First-principles data

compound; symmetry; method; result
TiNbO3N; P-1; r²SCAN; "conventional cell volume (Z = 2) 122.8 Å³; volume per atom 10.23 Å³"
Sc5Cr2C7; Cmmm; r²SCAN; "unit-cell volume (28 atoms) 328.7 Å³; volume per atom 11.74 Å³"
RbCsAgAu3P2; Cm; TM; "unit cell volume 496.3 Å³; number of formula units Z 2; volume per atom 31.02 Å³"
TiFeAs; P-62m; MACE-MPA-0 (machine-learned potential); cell volume V (Z = 3) 121.5 Å³